Calculated properties

ordered LaNiGe0.5Si0.5 (#187) was studied in r²SCAN, where its lightness in the CIE L*a*b* color space equals 74, its redness (a*) equals 3, its b* equals 5 and its CIELAB chroma C* equals 6.
Cr2NiRh (Pmmn) was studied in r²SCAN, where its avg. Bader vol. (Cr) equals 10.6 Å³, its avg. Bader vol. (Ni) equals 12.6 Å³ and its avg. Bader vol. (Rh) equals 16.9 Å³.
Within r2SCAN+rVV10, C18H15BrO3 (P21) is found to have a V/N of 10.1 Å^3/atom.
Bi2Ge3O9 (#176) was studied in r²SCAN, where its r.m.s. amplitude of thermal vibration of Bi along the c-axis at T = 298 K equals 0.082 Å, its root mean square atomic displacement (Bi, ⊥ c, 298 K) equals 0.095 Å, its r.m.s. amplitude of thermal vibration of Ge along the c-axis at T = 298 K equals 0.087 Å, its root mean square atomic displacement (Ge, ⊥ c, 298 K) equals 0.075 Å, its r.m.s. amplitude of thermal vibration of O along the c-axis at T = 298 K equals 0.141 Å and its root mean square atomic displacement (O, ⊥ c, 298 K) equals 0.117 Å.
Rb3HgNp2O9 (#164) was studied in r²SCAN, where its V/N equals 16.1 Å^3/atom.
Within r²SCAN, CaIn2O (P4/nmm) (no spin) is found to have a heat of formation of -1.55 eV per atom.
Within r²SCAN, K2Na2CeO4 (#12) (temp. 300 K) is found to have a frequency ω at which the normalized cumulative κ_L of 100 nm grains reaches 50% of 70 1/cm and a frequency ω at which the normalized cumulative κ_L of 100 nm grains reaches 90% of 235 1/cm.
Within r²SCAN, HfTi6Mn2 (#12) is found to have an average Bader charge of Hf of 0.58 e, an average Bader charge of Ti of 0.56 e and an average Bader charge of Mn of -1.96 e.